First-principles data

compound, space group, theory, cell volume [Å³], number of atoms in the cell, volume per atom [Å³]
orthorhombic VW₃ intermetallic, Cmmm, PET-OMAD-S (machine-learned potential), 120.6, 8, 15.07